- chalcopyrite AgAlTe₂: full matrix elements in PBEsol, on HSE06's bands electron mobility μ_e (full matrix elements) 1200 cm² V⁻¹ s⁻¹, hole mobility calculated with full matrix elements 190 cm² V⁻¹ s⁻¹
- LiCd2InS4 [Cm]: full matrix elements in PBEsol, on HSE06's bands electron mobility μ_e (full matrix elements) 220 cm² V⁻¹ s⁻¹
- Bi₂OS₂ [P4/nmm]: full matrix elements in PBEsol, on HSE06's bands electron mobility μ_e (full matrix elements) 300 cm² V⁻¹ s⁻¹